At the r²SCAN level, cubic NbCoCuAl [#216] shows an Im ε$_{inter}$ at ħω = 3 eV of 17 and an Im ε$_{inter}$ at ħω = 5 eV of 9.9.

According to r²SCAN, Y4NiPd [C2/c] has an Im ε$_{inter}$ at ħω = 0.5 eV of 79, an Im ε$_{inter}$ at ħω = 0.75 eV of 48, an Im ε$_{inter}$ at ħω = 1 eV of 35, an Im ε$_{inter}$ at ħω = 1.25 eV of 23, an Im ε$_{inter}$ at ħω = 1.5 eV of 17 and an Im ε$_{inter}$ at ħω = 2 eV of 13.

According to r²SCAN, orthorhombic TiIrSn [#62] has an Im ε$_{inter}$ at ħω = 0.5 eV of 22, an Im ε$_{inter}$ at ħω = 0.75 eV of 26, an Im ε$_{inter}$ at ħω = 1 eV of 28, an Im ε$_{inter}$ at ħω = 1.25 eV of 26, an Im ε$_{inter}$ at ħω = 1.5 eV of 25 and an Im ε$_{inter}$ at ħω = 2 eV of 26.

At the r²SCAN level, hexagonal Zr$_4$InC$_2$Se [#187] shows an Im ε$_{inter}$ at ħω = 0.5 eV of 39, an Im ε$_{inter}$ at ħω = 0.75 eV of 34, an Im ε$_{inter}$ at ħω = 1 eV of 36, an Im ε$_{inter}$ at ħω = 1.25 eV of 25, an Im ε$_{inter}$ at ħω = 1.5 eV of 17 and an Im ε$_{inter}$ at ħω = 2 eV of 17.

At the r²SCAN level, Y3AlN [Pm-3m] shows an Im ε$_{inter}$ at ħω = 3 eV of 9.5 and an Im ε$_{inter}$ at ħω = 5 eV of 5.7.

According to r²SCAN, orthorhombic BaPd$_2$In$_5$ [#71] has an Im ε$_{inter}$ at ħω = 0.5 eV of 43, an Im ε$_{inter}$ at ħω = 0.75 eV of 46, an Im ε$_{inter}$ at ħω = 1 eV of 52, an Im ε$_{inter}$ at ħω = 1.25 eV of 45, an Im ε$_{inter}$ at ħω = 1.5 eV of 31 and an Im ε$_{inter}$ at ħω = 2 eV of 17.

At the r²SCAN level, tetragonal Zr$_3$Au$_2$Al [#123] shows an Im ε$_{inter}$ at ħω = 3 eV of 12 and an Im ε$_{inter}$ at ħω = 5 eV of 8.5.

At the r2SCAN+rVV10 level, monoclinic Y$_4$Bi$_2$AsSe [#10] shows an Im ε$_{inter}$ at ħω = 3 eV of 12 and an Im ε$_{inter}$ at ħω = 5 eV of 9.1.